First-principles data

fct CoPt by r²SCAN => ΔEf -0.14 eV per atom